Crystal  Symmetry  Method  Volume per atom [Å³ per atom]
CsRbMnCl4  P2_1/m, no. 11  r2SCAN+U+rVV10  32
CoCu2GeAs3  P21/c  r2SCAN+rVV10  16